Calculated properties

Pm3̄m ScPt(110)/R3̄m CuInO₂(011̄2) interface by r2SCAN+rVV10 with HSE06 band edges (remark: this method failed a lab check: a barrier's change between two metals on one substrate) → φBn 0.04 eV, φBp 1.64 eV
Cmcm ScGe2(010) on P-1 CaGe2O5(010) by r2SCAN+rVV10 with HSE06 band edges (remark: this method failed a lab check: a barrier's change between two metals on one substrate) → φBn 0.29 eV, φBp 4.38 eV
I4/mmm In(101)/Pmn2₁ AgCu₂PS₄(010) interface by r2SCAN+rVV10 with HSE06 band edges (remark: this method failed a lab check: a barrier's change between two metals on one substrate) → φBn 1.10 eV, φBp 1.40 eV
LaRh₃/AlGaN₂(101̄0) by r2SCAN with HSE06 band edges (remark: this method failed its lab check) → φBn 2.27 eV, φBp 1.91 eV
Fd3̄m YNi₂(111)/C2/m Ga₄GeO₈(201̄) interface by r2SCAN+rVV10 with HSE06 band edges (remark: this method failed a lab check: a barrier's change between two metals on one substrate) → φBn 0.299 eV, φBp 3.95 eV
Fm-3m Al(100) on I-42d CuInSe2(110), fit 2 by r2SCAN+rVV10 with HSE06 band edges (remark: this method failed a lab check: a barrier's change between two metals on one substrate) → φBn -0.200 eV, φBp 0.941 eV; vs lab value: Al on CuInSe2: Schottky barrier for holes = 0.8 eV (C/V)
Gd/InGaP₂(110) by r2SCAN with HSE06 band edges (remark: this method failed a lab check: a barrier's change between two contacts on one III–V crystal; this method failed a lab check: a barrier's change between two nitrides or other such compounds on Si or Ge; 4f levels left out) → φBn 0.84 eV, φBp 0.89 eV
Im-3m Mo(110) on P63mc BeO(11-20) by r2SCAN+rVV10 with HSE06 band edges (remark: this method failed a lab check: a barrier's change between two metals on one substrate) → φBn 4.89 eV, φBp 4.71 eV